First-principles data

Ga₂AlAs₃ (Cm, No. 8)
functional: PBE
volume of the conventional unit cell: 284.1 Å³
number of atoms in the cell: 12

NbW₃ (P4/mmm, No. 123)
functional: TM
unit cell volume: 64.95 Å³
number of formula units Z: 1
volume per atom: 16.24 Å³

Sr6Si2NF (Fm-3m)
functional: r²SCAN+rVV10
unit-cell volume: 1048 Å³
number of atoms in the cell: 40
volume per atom: 26.20 Å³

CeHfNi₂ (Amm2, No. 38)
functional: r2SCAN
volume of the conventional unit cell (Z = 2): 142.3 Å³
volume per atom: 17.79 Å³